Formula & Space group & Theory & Result \\
\hline
Cd2 S3 Zn1 & P3m1 & PBEsol & volume of the conventional unit cell (6 atoms) 136.8 Å³ \\
LaMgCd2 & Fm-3m & r2SCAN & unit cell volume 408.8 Å³; number of formula units Z 4; volume per atom 25.55 Å³ \\
TiV5Pt2 & P-4m2 & MACE-MPA-0 (machine-learned potential) & cell volume V (8 atoms) 114.3 Å³ \\
YbSnWO6 & P4mm & PET-OMat-S (machine-learned potential) & volume of the unit cell 126.0 Å³; number of atoms in the cell 9 \\